First-principles data

r²SCAN run on LiV2H6 (lithium vanadium hydride) (I4/mmm, No. 139) finished: total spin moment = 0.00 μB per formula unit
r²SCAN run on Cs3ScF6 (cesium scandium fluoride) (P4/mnc, No. 128) finished: total magnetic moment = 0.00 μB/formula unit
r²SCAN run on Li2Cr2O7 (lithium chromium oxide) (C2/c, No. 15) finished: magnetic moment = 0.00 μB/formula unit
r²SCAN+rVV10 run on TlIn2F7 (thallium indium fluoride) (Imm2, No. 44) finished: total magnetic moment per formula unit = 0.00 μB